Calculated properties

r²SCAN gives Ag6GeO4(SO4) in I41/amd a total magnetic moment per formula unit of 0.00 Bohr magnetons. r²SCAN gives La4Co4Tl in Cmc21 (remark: the magnetic order is undecided) a magnetic moment per formula unit of 0.00 μB. HSE06 gives Sc2W3O12 in Pbcn a total spin moment of 0.00 μB/formula unit. PBE+D3(BJ) gives Sn2VTe3S2Se in P3m1 (remark: another spin order may be lower) a net moment per formula unit of 1.29 μB. r²SCAN predicts that CoNi8Cu2 in C2/m has a total spin moment per formula unit of 7.28 μB. r2SCAN+rVV10 predicts that CoGaSb2 in P-1 has a magnetic moment per formula unit of 0.3 μB. r²SCAN gives barium dititanate (BaTi2O5) in Cmmm a total spin moment of 0.00 μB/formula unit. PBE predicts that MnFePt2 in Pmmm has a net magnetic moment of 0.00 μB per formula unit.